Calculated properties

AM05 run on tetragonal Mg4IrMn (space group I422, No. 97) finished: magnetization M = 0.68 μB per atom